Crystal, Symmetry, Case, Method, Remark, Result
monoclinic Mn2NbTe3, "P21/m, No. 11", -, r2SCAN+rVV10, -, mean Bader atomic volume of manganese 14.0 Å3; mean Bader atomic volume of niobium 17.2 Å3; mean Bader atomic volume of tellurium 38.3 Å3
rhombohedral molybdenum(IV) telluride, "R3m, No. 160", -, HSE06+D3, -, magnetic moment 0.00 μB/atom
AuSn(10-11) deposited on AuSn4(010), -, -, r2SCAN+rVV10, -, minimum atom–atom distance between film and substrate 2.74 Å
tetragonal ZrTi5Co4, "P4/mmm, No. 123", -, r2SCAN, -, intraband plasma frequency 3.49 eV; root-mean-square Fermi velocity 3.13 ×10⁵ m/s; product of resistivity and mean free path 13.8 ×10⁻¹⁶ Ω m²; lowest plasma frequency ωp 2.83 eV; ħω_p (max) 3.77 eV; resistivity scaling figure of merit ρλ for the best axis 12.0 ×10⁻¹⁶ Ω m²
Sc2AgIn, P4/mmm, -, r2SCAN, -, Sc 3d contribution to N(EF) in states per eV per Sc atom 1.08; Ag 4d contribution to N(EF) in states per eV per Ag atom 0.079; In 5s contribution to N(EF) in states per eV per In atom 0.021; In 5p contribution to N(EF) in states per eV per In atom 0.26
monoclinic BiNi2BP2O10, "P21/m, No. 11", -, r2SCAN+U and HSE06, -, frequency of the most intense IR-active phonon 1014 1/cm; band strength A of the most intense IR absorption 2204 km/mol; total IR intensity 13471 km/mol; maximum polar LO phonon wavenumber 1192 1/cm
tetragonal RbEu4F10, "I4/mmm, No. 139", -, r2SCAN, -, principal EFG component Vzz at the Rb site -7.81 ×10²¹ V/m²; quadrupole asymmetry parameter for rubidium 0.00; abs(CQ) for Rb 25.2 MHz; frequency of the uppermost Rb NQR line 12.6 MHz
HfTiRu, Amm2, -, r2SCAN, -, mean Bader atomic volume of hafnium 16.1 Å3; mean Bader atomic volume of titanium 11.8 Å3; mean Bader atomic volume of ruthenium 22.6 Å3
orthorhombic HgCdTe2(100) surface, "Pbam, No. 55", -, r2SCAN+rVV10, -, surface energy γ 0.21 J m⁻²
tetragonal HfCuGaGe, "P4/nmm, No. 129", -, r2SCAN, -, "Re(ε) at 633 nm -3.8; optical dielectric constant (imaginary part, 633 nm) 14"
C19H13ClN2O2, P-1, -, r2SCAN+rVV10, -, distance to the convex hull 276 meV/atom; cohesive energy Ec 5.30 eV per atom; calculated density 1.47 g/cm3
SnS2/PtTe2 vdW heterojunction, -, -, HSE06 with r2SCAN's spin-orbit shift, "unreliable, as it has next to no gap", computed band gap of PtTe2 0.646 eV; computed band gap of SnS2 2.46 eV
Ba2Ir3, Cmce, -, r2SCAN, -, perceptual lightness L* 78; a* (CIELAB colour) 0.00; colour coordinate b* 0.00; C* 0.00
hexagonal KW19N30, "P-6, No. 174", -, r2SCAN, -, calculated density 11.22 g/cm3; formation energy with respect to competing phases 70 meV/atom; cohesive energy Ec 6.41 eV per atom; Fermi-level density of states 0.18 per eV per atom
PtSn(10-10) deposited on Fe2B(101), -, -, r2SCAN+rVV10, -, work of separation (WoS) 2.34 J m⁻²; minimum atom–atom distance between film and substrate 2.18 Å; contact potential difference Φ(PtSn) − Φ(Fe2B) 0.32 eV
LiCuMgF6, P42nm, -, r2SCAN shifted to the HSE06 gap, -, optical absorption edge at 1 μm⁻¹ (direct transitions only) 4.12 eV; computed onset–gap separation (E_onset − E_gap) 0.02 eV; optical absorption edge at 10 μm⁻¹ (direct transitions only) 4.16 eV; absorption coefficient at 589 nm from direct transitions 0.00 per μm; limiting efficiency of a 0.5-micrometre-thick solar cell based on the direct absorption spectrum 0.0 %
tetragonal LaScSi, "I4/mmm, No. 139", -, r2SCAN, -, perceptual lightness L* 75; a* (CIELAB colour) -2; colour coordinate b* 5; C* 5
HgCd3Te4, P-43m, Hg 4f7/2 core level, HSE06, -, core-level-to-VBM binding energy difference 98.44 eV
orthorhombic Na2MnI2Br2, "Cmmm, No. 65", -, r2SCAN+U+rVV10, -, ΔE to next VB (same spin) 0.49 eV
A15 V3Al, -, "titanium incorporated on the aluminum sublattice, 1 of 8 replaced", PBEsol, doubtful, total spin moment per cell 0.000 Bohr magnetons
triclinic Ba2CuMgMn2F14, "P-1, No. 2", -, r2SCAN+U, -, formation energy from the elements -3.25 eV per atom
amorphous Ge32As24Te44, -, -, r2SCAN+rVV10, a learned potential made the glass, harmonic lattice specific heat CV at 100 K 0.191 J g⁻¹ K⁻¹; harmonic lattice specific heat CV at 150 K 0.222 J g⁻¹ K⁻¹; harmonic lattice specific heat CV at 200 K 0.235 J g⁻¹ K⁻¹; harmonic lattice specific heat CV at 250 K 0.242 J g⁻¹ K⁻¹; harmonic lattice specific heat CV at room temperature 0.246 J g⁻¹ K⁻¹; harmonic lattice specific heat CV at 400 K 0.251 J g⁻¹ K⁻¹
cubic TiTaW2(110) surface, "F-43m, No. 216", 9.0-Å-thick slab, HSE06, -, computed band-gap energy 0.00 eV
rhombohedral La4O, "R-3m, No. 166", "chlorine incorporated on the oxygen sublattice, 1 of 7 replaced", HSE12s, -, DOS near EF (about ±0.4 eV) 0.878 states/eV per atom
tetragonal CuZnGa4, "I4/mcm, No. 140", -, r2SCAN, -, density of states at the Fermi energy 0.24 per eV per atom
cubic Y3AlN, "Pm-3m, No. 221", -, r2SCAN, -, unscreened free-carrier plasma energy ħω_p 3.22 eV; position of the lowest plasmon resonance 0.72 eV; interband transition threshold 1.06 eV; width of the transparency window above the plasmon 0.34 eV; solar-weighted absorptance of an optically thick sample 51 %; daylight transmittance of a 10 nm film 21 %
monoclinic KY(NH2)4, "C2/c, No. 15", -, r2SCAN, -, minimum nitrogen–hydrogen bond distance d_min 1.02 Å; minimum yttrium–nitrogen bond distance d_min 2.35 Å; minimum potassium–nitrogen bond distance d_min 2.87 Å
1T-titanium(IV) selenide, -, -, r2SCAN+rVV10, -, width of the energy range where the principal components of Re ε differ in sign 0.01 eV; average imaginary part of the interband relative permittivity (800–2500 nm) 15
rhombohedral MgMn3Br8, "R-3m, No. 166", -, r2SCAN+U+rVV10, -, Curie–Weiss temperature -0.49 K
cubic copper(I) antimonide, "Fm-3m, No. 225", -, r2SCAN, -, reflectance at a wavelength of 450 nm 69 %; reflectance at a wavelength of 550 nm 69 %; reflectance at a wavelength of 633 nm 67 %; reflectance at a wavelength of 650 nm 65 %
PtO, P42/mmc, -, "r2SCAN, intrinsic part, bands filled at 300 K", -, SHC for spin along the spin-current direction (r2SCAN) 81 ħ/e S/cm; spin Hall conductivity σSH from the r2SCAN meta-GGA 190 ħ/e S/cm
trigonal TlAgThBr6, "P-31c, No. 163", -, r2SCAN+rVV10, -, principal EFG component Vzz at the Tl site -0.33 ×10²¹ V/m²; quadrupole asymmetry parameter for thallium 0.00; principal EFG component Vzz at the Ag site -0.119 ×10²¹ V/m²; quadrupole asymmetry parameter for silver 0.00; principal EFG component Vzz at the Th site -5.26 ×10²¹ V/m²; quadrupole asymmetry parameter for thorium 0.00